Calculated properties

With DFT (r2SCAN), we obtain for CePtH5 (Imm2) a 5d-projected electron count per Ce site in the occupied bands of 1.8, a band center ε_5d − E_VBM of occupied Ce states of -4.17 eV, a 4f-projected electron count per Ce site in the occupied bands of 1.2, a band center ε_4f − E_VBM of occupied Ce states of -0.62 eV, a 5d-projected electron count per Pt site in the occupied bands of 8.8 and a band center ε_5d − E_VBM of occupied Pt states of -4.97 eV.

With r²SCAN and r²SCAN+rVV10, we obtain for CsSm2CuSe4 (Cmcm) a highest infrared-active longitudinal optical mode frequency of 214 cm⁻¹.

Calculations on InZnTiMg (Pmmm) with DFT (r2SCAN) yield a K0 of 80 GPa.

With DFT (r2SCAN), we obtain for a (20-21)-oriented surface of iridium monoboride (P-6m2) an E_surf of 2.06 J m-2.

With DFT (r2SCAN), we obtain for Nb4Ba3O12 (Im-3m) an Im ε_inter at ħω = 0.5 eV of 5.6, an Im ε_inter at ħω = 0.75 eV of 1.5, an Im ε_inter at ħω = 1 eV of 0.44, an Im ε_inter at ħω = 1.25 eV of 0.18, an Im ε_inter at ħω = 1.5 eV of 0.09 and an Im ε_inter at ħω = 2 eV of 0.03.

With DFT (r2SCAN), we obtain for a configurationally random alloy of Ca2Ga1.786Al0.214O5 (Ima2) an enthalpy of mixing of 0.2 meV/atom, a symmetric Margules parameter W of 0.011 eV per shared site, a D_calc of 4.47 g/cm^3 and a unit-cell volume increase over the Vegard value of -0.1 %.

Calculations on ordered CsSr0.5Ca0.5I3 (Fm-3m) with hybrid DFT (HSE06) yield a computed bandgap energy of 4.73 eV.

Calculations on hole transport in wurtz-kesterite SnZnLi2S4 with r²SCAN + spin-orbit coupling yield a S at carrier concentration 1e+18 cm⁻³ and T = 600 K of 696 μV/K, a S at carrier concentration 1e+19 cm⁻³ and T = 600 K of 498 μV/K, a S at carrier concentration 1e+20 cm⁻³ and T = 600 K of 306 μV/K and a S at carrier concentration 1e+21 cm⁻³ and T = 600 K of 137 μV/K.

Calculations on non-crystalline Si0.74Al0.26O1.65N0.14 with r²SCAN+rVV10 (remark: a learned potential made the glass) yield a material density of 2.39 g/cm^3.

Calculations on PaPb2Rb3O6 (P-3m1) with DFT (r2SCAN) yield a distance to the convex hull of 0.0 meV/atom, an E_coh per atom of 4.83 eV atom⁻¹, a D_calc of 6.55 g/cm^3 and an energy of formation including the spin-orbit interaction of -2.203 eV atom⁻¹.

Calculations on C9H11NO3S (P2_1/m) with hybrid DFT (HSE06) yield a computed bandgap energy of 3.83 eV.

With r²SCAN+U and HSE06, we obtain for CoLaF5 (C2/c) a high-frequency dielectric constant of 2.19, an ε_ion of 5.41, a real part of the refractive index of 1.48, a birefringence of 0.024, a below-bandgap Fresnel reflectance of 0.037 and an αel of 7.77 Å³ per formula unit.

Calculations on ordered Sr0.5Ca1.5Rh3Mg (R3m) with TPSS (remark: doubtful: it includes the strain energy of another functional's geometry) yield a mixing enthalpy with respect to R-3m Ca2Rh3Mg and R-3m Sr2Rh3Mg of 4.526 meV/atom.

Calculations on CaZnHf2N4 (Cmcm) with r²SCAN shifted to the HSE06 gap yield a n∞ of 2.69, a high-frequency dielectric constant of 7.24, an index of refraction at 589 nm of 3.00, a birefringence in the long-wavelength limit of 0.141, a Δn(589 nm) of 0.392 and an energy at which direct absorption first reaches 1 per micrometre of 2.15 eV.

Calculations on TlV3O9 (C2/c) (window: 700 1400) with DFT (r2SCAN) yield a Raman scattering efficiency of the strongest peak in the 700–1400 cm⁻¹ range of 312.7 10⁻⁹ per cm and steradian, a total Raman scattering efficiency in the 700–1400 cm⁻¹ range (excluding LO modes) of 867.7 10⁻⁹ per cm and steradian, a peak area of the strongest Raman mode in the 700–1400 cm⁻¹ region normalized to the area of the entire spectrum of 14 % and an ω_max(Γ) without LO-TO splitting of 1012 cm⁻¹.

Calculations on Bi substituting for Se (next to 3 In and 1 Mg) in MgMnIn4Se8 (R3m) (1 in 16) with DFT (r2SCAN) (remark: not the ground state) yield a substitutional energy of 2.61 eV.

Calculations on non-crystalline C5H7N7Si81 (2.258 g/cc) with r²SCAN+rVV10 (remark: a learned potential made the glass) yield an amorphous limit of thermal conductivity (Cahill–Pohl) at 300 K of 1.1 W m⁻¹ K⁻¹, a high-T Cahill-Watson-Pohl minimum thermal conductivity of 1.3 W m⁻¹ K⁻¹, a longitudinal sound speed cL of 7.63 km s⁻¹ and a transverse elastic wave velocity of 4.50 km s⁻¹.

Calculations on AgBF5 (C2/c) with DFT (r2SCAN) yield a rigidity modulus of 7.6 GPa, a modulus of elasticity in tension of 20.9 GPa, a Poisson coefficient of 0.37, a D_calc of 3.77 g/cm^3, a bulk modulus of 20.7 GPa and an AU of 7.9.

With PBE0, we obtain for CdS (P63mc) (at 6 GPa) a computed min. direct gap of 3.035 eV. In the lab, CdS (cubic, F-43m) at ambient pressure shows a band gap of 2.48 eV.

Calculations on Au3Ag4Pd (C2/m) with DFT (r2SCAN) yield a ħω_p of 7.28 eV, a vF,rms of 11.0 ×10⁵ m/s, a resistivity–mean free path product (ρλ) of 10.7 ×10⁻¹⁶ Ω m², a minimum unscreened plasma frequency of 7.04 eV, a Drude plasma energy (maximum over directions) of 7.55 eV and a resistivity–mean free path product along the best axis of 10.1 ×10⁻¹⁶ Ω m².

Calculations on NiPt3 (C2/m) with r²SCAN + spin-orbit coupling yield a magnetic hardness parameter √(K/(μ₀M_s²)) of 3.35, an upper bound on (BH)_max of 27 kJ/m³ and a spin-only magnetisation of 0.37 T.

With DFT (r2SCAN), we obtain for a neutral Ni vacancy in AlNiPt2 (P4/mmm) a change in net magnetic moment per vacancy of -0.53 μ_B.

With DFT (r2SCAN), we obtain for PdY (Pnma) a reflectance at 450 nm of 44 %, a reflectance at 550 nm of 49 %, a reflectance at 633 nm of 53 % and a reflectance at 650 nm of 54 %.

With DFT (r2SCAN), we obtain for InAlMoO6 (P42nm) a distance to the convex hull of 84 meV/atom, an E_coh per atom of 5.48 eV atom⁻¹ and a D_calc of 5.67 g/cm^3.